Computed values

Crystal, Space group, System, Method, Magnetic moment per atom [μ_B/atom]
FeCoB, P4/mbm, -, r²SCAN, 1.2
Ce₂Li₃Se₆Y, "C2/m, #12", -, r²SCAN, 0.0
CsF₆MgMo, "Imma, #74", -, r²SCAN+U, 0.3
Am₂Cl₈Cs, "C2/m, #12", -, r²SCAN+rVV10, 1.0
As₅Sc₆Te, "C2/m, #12", -, r²SCAN, 0.0
Cs2CrClBr5, I4mm, spins ferromagnetic, r²SCAN+SOC, 0.3
B₂BaO₆Th, "R-3, #148", -, r²SCAN, 0.0
K4MgNp3O12, Im-3m, -, r²SCAN+U, 0.0